DFT results

According to vdW-DF3-opt2, the (111) surface of monoclinic TlBiCl6 in C2 has a surface energy of 0.20 J/m².